Crystal  Space group  Functional  Result  experiment
tetragonal RuPt5  P4/mmm  r²SCAN  occupation n_4d per Ru atom 7.1; DOS-weighted average of E − E_F over occupied Ru 4d states -3.17 eV; occupation n_5d per Pt atom 8.9; DOS-weighted average of E − E_F over occupied Pt 5d states -3.58 eV  -
monoclinic AsSb  P21/m  rev-vdW-DF2  N(E) within ~0.2 eV of E_F 0.204 states/eV per atom; average electron speed at the Fermi level 6.442 10⁵ m/s; ΔE relative to C2/m 90.21 meV/atom  -
Mg3In4Sn4  C2/m  r²SCAN  shortest In–Sn bond length 3.07 angstrom; first-neighbor distance r(Mg–Mg) 3.12 angstrom; shortest Mg–Sn bond length 3.12 angstrom  -
RDP (rubidium dihydrogen orthophosphate)  I-42d  r²SCAN  E_hull 10 meV/atom; crystal binding energy relative to isolated atoms 4.47 eV/atom; density 2.91 g/cm3  density = 2.8 g/cm³ (tetragonal, single crystal, 298 K)
trigonal HgAl4  P-3  r²SCAN  density 5.76 g/cm3; crystal binding energy relative to isolated atoms 2.92 eV/atom; N(E_F) 0.385 per eV per atom  -
monoclinic Li5BiO5  C2/m  GGA-PBEsol  ΔH_f -1.71 eV/atom  -
rhombohedral Tl2PbOsO6  R-3  r²SCAN  occupation n_6p per Pb atom 0.9; occupied Pb 6p band center relative to the valence band maximum -4.45 eV; occupation n_5d per Os atom 4.7; occupied Os 5d band center relative to the valence band maximum -6.12 eV; occupation n_2p per O atom 4.8; occupied O 2p band center relative to the valence band maximum -3.26 eV  -
orthorhombic Sc4CoPt3  Pmmm  r²SCAN  abs(m_spin) on Co (SOC) 1.64 Bohr magnetons  -